First-principles data

With r2SCAN+D3(BJ), we obtain for BiBr4S4Sb3 (P1) a volume of the conventional unit cell (Z = 1) of 328.7 Å³.
Calculations on HfPtSe2Te2 (Pm) with r2SCAN+D3(BJ) yield a volume of the conventional unit cell (6 atoms) of 156.1 Å³.
With DFT-r2SCAN, we obtain for CaZrIr2Al (I-4m2) a volume of the conventional unit cell (Z = 2) of 202.1 Å³ and a volume per atom of 20.21 Å³.
With DFT-r2SCAN, we obtain for Ce2ZnBi4 (P-4m2) a volume of the conventional unit cell of 211.0 Å³ and a number of formula units Z of 1.
With PET-OMAD-S (machine-learned potential), we obtain for F7K3Mg2 (I4/mmm) a volume of the conventional unit cell (Z = 2) of 333.9 Å³.
With r2SCAN+SOC, we obtain for AgCu5 (P4/mmm) a volume of the conventional unit cell (6 atoms) of 74.73 Å³ and a volume per atom of 12.46 Å³.
With DFT-r2SCAN, we obtain for Ba2CoCu2O2Se2 (I4/mmm) (remark: doubtful) a volume of the conventional unit cell (Z = 2) of 332.1 Å³ and a volume per atom of 18.45 Å³.
With RPBE, we obtain for GaY (Cmcm) a volume of the conventional unit cell of 198.6 Å³ and a number of atoms in the cell of 8.
Calculations on ScSe (P63mc) with vdW-DF-cx yield a volume of the conventional unit cell (4 atoms) of 104.9 Å³.
With AM05, we obtain for Ag2O4PdSn (I-4m2) a volume of the conventional unit cell of 204.2 Å³, a number of formula units Z of 2 and a volume per atom of 12.77 Å³.
Calculations on anti-CdI2-type CTa2 with DFT-PBEsol yield a volume of the conventional unit cell of 40.83 Å³ and a number of formula units Z of 1.
Calculations on Ge2HfO6Ti (Fm-3m) with DFT-PBE yield a volume of the conventional unit cell of 507.2 Å³, a number of formula units Z of 4 and a volume per atom of 12.68 Å³.
With r2SCAN+U, we obtain for Ca2MnO6Pu (R-3) a volume of the conventional unit cell (hexagonal axes) of 378.6 Å³ and a number of formula units Z of 3.
With DFT (LDA), we obtain for VReS4 (P-6m2) a volume of the conventional unit cell of 94.09 Å³ and a number of atoms in the cell of 6.
With DFT-HSE06, we obtain for Cu2GeMgS3Se (Cm) a volume of the conventional unit cell of 323.5 Å³, a number of atoms in the cell of 16 and a volume per atom of 20.22 Å³.
Calculations on ordered Ti0.5Zr0.5O2 (I4_1/a) with WC yield a volume of the conventional unit cell of 256.5 Å³ and a number of atoms in the cell of 24.
Calculations on Hg4OTe3 (P3m1) with DFT-PBEsol yield a volume of the conventional unit cell (Z = 1) of 239.7 Å³ and a volume per atom of 29.97 Å³.
Calculations on HfIr4Zn2Zr (P4/mmm) with DFT-r2SCAN yield a volume of the conventional unit cell of 124.2 Å³ and a number of atoms in the cell of 8.
Calculations on CSe (P213) with rev-vdW-DF2 (remark: doubtful: two programs disagree under rev-vdW-DF2) yield a volume of the conventional unit cell (Z = 4) of 185.7 Å³.
With DFT-HSE06, we obtain for CdO4Sr (I4_1/a) a volume of the conventional unit cell of 325.0 Å³, a number of atoms in the cell of 24 and a volume per atom of 13.54 Å³.
With DFT-PBEsol, we obtain for Au2HgS2SnTe2 (Fmm2) a volume of the conventional unit cell (Z = 4) of 891.9 Å³ and a volume per atom of 27.87 Å³.
With DFT-PBEsol, we obtain for In2LaNi9 (P4/mbm) a volume of the conventional unit cell of 323.3 Å³ and a number of atoms in the cell of 24.
Calculations on F2NNb (Pbca) with r2SCAN+rVV10 yield a volume of the conventional unit cell (Z = 8) of 421.1 Å³.
With DFT-PBEsol, we obtain for calcite-type BFeO3 a volume of the conventional unit cell (hexagonal axes) of 265.0 Å³ and a number of atoms in the cell of 30.
Calculations on ramsdellite TiO2 (Pnma) with DFT-HSE06 yield a volume of the conventional unit cell of 136.3 Å³, a number of atoms in the cell of 12 and a volume per atom of 11.36 Å³.
Calculations on InGa3NAs3 (Cm) with DFT-HSE06 yield a volume of the conventional unit cell (Z = 2) of 334.0 Å³.
With r2SCAN+rVV10, we obtain for CaGa2AlAs3 (R3m) a volume of the conventional unit cell (hexagonal axes) of 475.6 Å³, a number of formula units Z of 3 and a volume per atom of 22.65 Å³.
With DFT (LDA), we obtain for HTaTe2 (R3m) a volume of the conventional unit cell (hexagonal axes, Z = 3) of 232.6 Å³.
With r2SCAN-L, we obtain for AuGa6La (P4/mmm) a volume of the conventional unit cell (Z = 1) of 159.3 Å³.
Calculations on Co3Cu (P-6m2) with EAM (force field) yield a volume of the conventional unit cell of 45.16 Å³, a number of atoms in the cell of 4 and a volume per atom of 11.29 Å³.
Calculations on MoSiW2 (Ama2) with optB88-vdW yield a volume of the conventional unit cell of 241.0 Å³, a number of atoms in the cell of 16 and a volume per atom of 15.06 Å³.
Calculations on IrGa2 (Fm-3m) with SevenNet-0 (machine-learned potential) yield a volume of the conventional unit cell of 210.6 Å³ and a number of formula units Z of 4.